compound  method  remark  result
AlInP$_{2}$ (100) [P$\bar{4}$m2] [zincblende (110)]/Ga$_{2}$AsP (100) [P$\bar{4}$m2] [zincblende (110)] interface  r²SCAN+rVV10 with HSE06 band edges  not checked against measurements  valence band step from Ga$_{2}$AsP to AlInP$_{2}$ -0.46 eV; conduction band step from Ga$_{2}$AsP to AlInP$_{2}$ -0.03 eV
F-43m GaP(110) on P4mm BaTiO3(100)  r²SCAN+rVV10 with HSE06 band edges  -  valence band step from BaTiO$_{3}$ to GaP 2.14 eV; conduction band step from BaTiO$_{3}$ to GaP 1.07 eV
Pmc21 AlInN2(010) [wurtzite (10-10)] on C2/m Ga2O3(100)  r²SCAN+rVV10 with HSE06 band edges  -  valence band step from Ga$_{2}$O$_{3}$ to AlInN$_{2}$ 1.78 eV; conduction band step from Ga$_{2}$O$_{3}$ to AlInN$_{2}$ 0.13 eV
I4/mcm TlInSe2(100) on R-3m SrUO4(01-12)  r²SCAN+rVV10 with HSE06 band edges  -  valence band step from SrUO$_{4}$ to TlInSe$_{2}$ 2.07 eV